* YZrNi2Al (Imm2): PET-OMat-S (machine-learned potential) conventional cell volume (Z = 2) 174.5 Å³